* K2Fe3(P2O7)2·2H2O (P21/c): r2SCAN+U Curie Weiss temperature -1.0 K
* KGd(CO3)F2 (Fddd): DFT (r2SCAN) Curie Weiss temperature 0.070 K
* Cr2RhIr (Pmmm): DFT (r2SCAN) Curie Weiss temperature -861 K
* bonattite (CuSO4·3H2O): r2SCAN+U+rVV10 Curie Weiss temperature -0.32 K
* TlPdTc2O8 (P-1): DFT (r2SCAN) Curie Weiss temperature -148 K
* C4H14MnN8O6 (P-1): r2SCAN+rVV10 Curie Weiss temperature -3.9 K
* ScInCrCl6 (C2): r2SCAN+U+rVV10 Curie Weiss temperature 3.5 K
* PaVSiO6 (P312): DFT (r2SCAN) Curie Weiss temperature -32 K
* LiBiMnF6 (P-31c): r2SCAN+U Curie Weiss temperature -1.2 K
* ZnNiPdO4 (Imma): r2SCAN+U Curie Weiss temperature -13 K
* RbMn(SO4)2 (C2/m): r2SCAN+U Curie Weiss temperature -23 K
* K3Tl3VBr8 (R-3m): r2SCAN+U+rVV10 Curie Weiss temperature -1.3 K